Computed values

Crystal, Space group, Case, Theory, Remark, Substitution energy [eV]
NbNi₂Al, #194, "Ga incorporated on the Al sublattice (Ga_Al), 1 in 8", OFR2, doubtful: it includes the strain energy of another functional's geometry, 0.25
Ta₅B₂Ge, #69, "Nb incorporated on the Ta sublattice (Nb_Ta) (4-fold site), 1 in 20", PBEsol, -, -0.02
Y₂IrNi₃, #166, "Au incorporated on the Ir sublattice (Au_Ir), 1 in 4", MACE-MPA-0 (machine-learned potential), -, 0.39
Li₃ClI₂, #44, "Br incorporated on the I sublattice (Br_I), 1 in 10", HSE06, -, -0.61
auricupride (AuCu₃), -, "W incorporated on the Cu sublattice (W_Cu), 1 in 24", PBEsol, -, 2.16
LaPd4Se2, P42/mnm, "K substituting for La, 1 in 4", HSE06, doubtful, 3.14
Heusler NbRu₂Al, -, "Fe incorporated on the Ru sublattice (Fe_Ru), 1 in 16", N12, -, 0.47
BaCaZn2Ga2, P-3m1, "Tl substituting for Ga, 1 in 8", r2SCAN+rVV10+SOC, -, 0.10
Zn₂SeTe, #25, "Sb incorporated on the Se sublattice (Sb_Se) (site 2 of 2), 1 in 6", PBEsol, doubtful, 2.08
Ba2ZnBi2, Cmc21, "Te substituting for Bi (8-fold site), 1 in 12", HSE06, doubtful, -1.27
PdAg₃, #194, "Pt incorporated on the Ag sublattice (Pt_Ag), 1 in 18", LDA, doubtful: it includes the strain energy of another functional's geometry, 0.17
Ba2VO4, P21/c, "P substituting for O (site 3 of 4), 1 in 16", HSE06, doubtful: it includes the strain energy of another functional's geometry, 4.10
Fe₇Al, #139, "Si incorporated on the Al sublattice (Si_Al), 1 in 4", r2SCAN, doubtful, -0.19
Tl2AlF5, Cmcm, "Zn substituting for Tl, 1 in 8", PBEsol, -, 1.94
Hf₅TiN₆, #187, "Sn incorporated on the Ti sublattice (Sn_Ti), 1 in 4", r2SCAN+SOC, doubtful: it includes the strain energy of another functional's geometry, 6.75
Hf₃TiAs₄, #156, "Zr incorporated on the Ti sublattice (Zr_Ti), 1 in 4", PET-OMat-S (machine-learned potential), -, -0.38